Simulation summary

- BaCaPb in Pnma, #62: a fit to the RPA's screening (on r2SCAN's bands) inverse screening radius 1.10 Å⁻¹
- TlCaI3 in Cmcm: a fit to the RPA's screening (on r2SCAN's bands) inverse screening radius 1.16 Å⁻¹
- CdZnGeSe4 in I-4: a fit to the RPA's screening (on r2SCAN's bands) inverse screening radius 1.21 Å⁻¹
- Pb2HgF6 in P-62m: a fit to the RPA's screening (on r2SCAN's bands) inverse screening radius 1.38 Å⁻¹